BaPd2PAs [Cm] by DFT (PBEsol) => volume of the unit cell (Z = 2) 207.5 Å³, volume per atom 20.75 Å³
YRh2Sn [I4/mmm, tetragonal] by AM05 => volume of the unit cell 140.2 Å³, number of formula units Z 2